Calculated properties

Au2BaSn2 (I4/mmm, tetragonal); hybrid DFT (HSE06); electronic DOS in a window of about ±0.2 eV centered on the Fermi energy: 0.385 states/eV per atom
1T-SiTe2; PBEsol+D3(BJ); electronic DOS in a window of about ±0.2 eV centered on the Fermi energy: 0.454 states/eV per atom; average v_F: 5.038 10⁵ m/s
InTe (Fm-3m, cubic); PBEsol+SOC; electronic DOS in a window of about ±0.2 eV centered on the Fermi energy: 0.468 states/eV per atom; average v_F: 9.894 10⁵ m/s